[PBEsol] Pt₇GeSi₆ (space group P4/mmm): volume = 15 Å³/atom
[r2SCAN] ZrFeAl (space group Imma): field gradient Vzz (Zr) = 1.63 ×10²¹ V/m², field gradient's asymmetry (Zr) = 0.98, quadrupole coupling size (Zr) = 6.95 MHz, highest NQR line (Zr) = 1.84 MHz, field gradient Vzz (Fe) = -2.19 ×10²¹ V/m², field gradient's asymmetry (Fe) = 0.11